NbP [R3m] (at the lattice parameters of ZrP) was studied in AM05, where its DOS near E<sub>F</sub> (about ±0.2 eV) equals 0.936 states/eV per atom and its mean Fermi speed equals 3.559 10⁵ m/s.